First-principles data

[r²SCAN] As3Ga4P (space group P-43m): average static dielectric constant = 12.9, average polar optical phonon energy ħω_po = 39 meV, mean phonon frequency = 25 meV
[r²SCAN] BeTe (space group F-43m): average static dielectric constant = 8.2, average polar optical phonon energy ħω_po = 62 meV, mean phonon frequency = 35 meV